First-principles data

formula & space group & method & result \\
\hline
Au7Zn & Fm-3m & PBEsol & unit cell volume 533.7 Å³; number of atoms in the cell 32 \\
La8MgNi2Al & Imm2 & r2SCAN & unit cell volume 1415 Å³; number of atoms in the cell 48 \\
SrZnTi$_2$N$_4$ & P4mm, tetragonal & PBEsol & unit cell volume (8 atoms) 105.7 Å³ \\
InGa$_3$P$_2$As$_2$ & Cm, monoclinic & PET-OMAD-S (machine-learned potential) & unit cell volume 362.5 Å³; number of atoms in the cell 16 \\
Be$_2$B (diberyllium boride) & P4/nmm, tetragonal & r2SCAN & unit cell volume (Z = 2) 45.24 Å³ \\
TlIH$_6$ & R-3m, rhombohedral & mBEEF & unit cell volume (hexagonal axes) 307.8 Å³; number of atoms in the cell 24; volume per atom 12.82 Å³ \\
PbMgS$_2$ & P3m1, trigonal & MACE-MPA-0 (machine-learned potential) & unit cell volume (Z = 1) 116.4 Å³; volume per atom 29.09 Å³ \\
BiVO$_4$ (BVO) & C2, monoclinic & r2SCAN & unit cell volume (Z = 2) 185.4 Å³; volume per atom 15.45 Å³ \\
Y$_2$SiO$_4$(CN$_2$) & P-1, triclinic & r2SCAN+rVV10 & unit cell volume (Z = 2) 240.8 Å³ \\
GeH3Cl & Cmc21 & rev-vdW-DF2 & unit cell volume (Z = 4) 324.2 Å³ \\
Ba4Cu2MgScO5TeSeF & P4/nmm & HSE06+D3 & unit cell volume (Z = 2) 558.7 Å³; volume per atom 17.46 Å³ \\
AgAuGaBO$_4$ & I-4, tetragonal & r2SCAN & unit cell volume (Z = 2) 182.9 Å³; volume per atom 11.43 Å³ \\
V$_4$CN$_3$ & Cmmm, orthorhombic & r2SCAN & unit cell volume (16 atoms) 140.3 Å³; volume per atom 8.771 Å³ \\
Cs$_3$BaPb$_2$Cl$_9$ & P-3m1, trigonal & r2SCAN+rVV10 & unit cell volume 569.7 Å³; number of atoms in the cell 15 \\
IrPtSnSiSb & P21 & r2SCAN+rVV10 & unit cell volume 1550 Å³; number of formula units Z 16 \\
Cr$_4$Fe & I4/m, tetragonal & PBEsol & unit cell volume (Z = 2) 109.8 Å³ \\